Pd₂Au₃ [C2/m, #12] by DFT-PBEsol → magnetic moment per formula unit 0.00 μB